compound & space group & theory & remark & result \\
\hline
CrCl & Cmcm & r²SCAN+U+rVV10 & - & unit cell volume (Z = 4) 165.6 Å³; volume per atom 20.70 Å³ \\
Au6GaBi & P4/mmm & DFT (r2SCAN) & - & unit cell volume 162.2 Å³; number of atoms in the cell 8; volume per atom 20.28 Å³ \\
TiCu$_2$Al$_3$ & P4/mmm & hybrid DFT (HSE06) & - & unit cell volume 84.88 Å³; number of atoms in the cell 6 \\
Cs$_2$CrCl$_4$ & I4/mmm & r²SCAN+U+rVV10 & - & unit cell volume 430.6 Å³; number of atoms in the cell 14; volume per atom 30.76 Å³ \\
V$_3$Al & P6$_3$/mmc & r²SCAN+rVV10 & - & unit cell volume (8 atoms) 110.4 Å³ \\
Sr$_6$YGa(BO$_3$)$_6$ & R-3 & DFT (r2SCAN) & - & unit cell volume (hexagonal axes) 1175 Å³; number of formula units Z 3 \\
NaCaErF$_6$ & P3 & DFT (r2SCAN) & - & unit cell volume 106.8 Å³; number of formula units Z 1; volume per atom 11.87 Å³ \\
MnPtCoNi$_5$ & P4/mmm & SevenNet-0 (machine-learned potential) & - & unit cell volume (8 atoms) 94.19 Å³ \\
Si$_2$SeS$_2$ & Cc & DFT (PBEsol) & doubtful & unit cell volume 552.1 Å³; number of formula units Z 4 \\
Pt$_3$AuPd$_2$Cu$_6$ & I4mm & EAM (force field) & doubtful: it relaxed to a cell whose proportions differ from the given one's by over 8% & unit cell volume 316.8 Å³; number of atoms in the cell 24; volume per atom 13.20 Å³ \\
Ga$_4$AsP$_3$ & I-42m & hybrid DFT (HSE06) & - & unit cell volume 336.0 Å³; number of formula units Z 2; volume per atom 21.00 Å³ \\
In2SeS & R3m & PET-OMat-S+D3(BJ) (machine-learned potential) & - & unit cell volume (hexagonal axes, 12 atoms) 333.3 Å³ \\